| compound | symmetry | theory | result |
|---|---|---|---|
| Ta3Nb2WSi2 | C2 | DFT (PBE) | cell volume (Z = 4) 536.3 Å³; volume per atom 16.76 Å³ |
| cubic BiNbO3 | F-43m | r2SCAN+rVV10 | cell volume 1207 Å³; number of formula units Z 16 |
| Ti4SnC2Se | P-6m2 | DFT (r2SCAN) | cell volume 113.8 Å³; number of formula units Z 1 |
| trigonal In3Ga3P2As4 | P3m1 | DFT (LDA) | cell volume 286.8 Å³; number of formula units Z 1; volume per atom 23.90 Å³ |
| monoclinic Ti4Co7Ni | P2/m | hybrid DFT (HSE06) | cell volume 141.2 Å³; number of formula units Z 1; volume per atom 11.76 Å³ |
| RuRhNiAg | Cmm2 | PET-OMat-S (machine-learned potential) | cell volume (Z = 2) 114.8 Å³ |
| tetragonal Fe4CoSiB2 | I4/mcm | DFT (r2SCAN) | cell volume (32 atoms) 309.8 Å³ |
| monoclinic Mo3S2Se4 | Cm | rev-vdW-DF2 | cell volume (18 atoms) 351.8 Å³; volume per atom 19.55 Å³ |
| orthorhombic CoNi3Si8 | Cmmm | DFT (PBE) | cell volume (24 atoms) 316.1 Å³ |
| tetragonal Sr2HfTiO6 | I4/m | DFT (PBEsol) | cell volume 252.3 Å³; number of formula units Z 2 |
| cubic NiMn2S4 | Fd-3m | DFT (r2SCAN) | cell volume 943.6 Å³; number of formula units Z 8; volume per atom 16.85 Å³ |
| tetragonal K2GaF5 | P4/mmm | DFT (LDA) | cell volume 123.9 Å³; number of atoms in the cell 8 |